Computed values

| Compound | Symmetry | Case | Method | Maximum first-shell Ge–neighbour separation r_max [angstrom] | Average Poisson strain [%] |
|---|---|---|---|---|---|
| TiTa2Ge6 | C222 | +2.4% uniaxial strain along [001] | DFT-r2SCAN | 2.892 | -0.427 |